[SevenNet-0 (machine-learned potential)] Zr2CrMn2Fe (C2/m): unit cell volume (Z = 2) = 175.1 Å³